{"compound": "CuGeAsS", "space_group": "R3m, #160", "system": "(0001)-oriented surface", "method": "RPBE", "RPBE adsorption energy of C [eV]": 4.04}
{"compound": "Hf2CN", "space_group": "R-3m, #166", "system": "(10-14)-oriented surface", "method": "RPBE", "RPBE adsorption energy of C [eV]": 3.03}